DFT results

GeSi4W5 (P4/mmm) was studied in GGA-PBEsol, where its lowest zone-center optical phonon frequency (negative if imaginary) equals 19.15 cm⁻¹. AgCu7 (Cmmm) was studied in r²SCAN, where its colour parameter L* equals 86.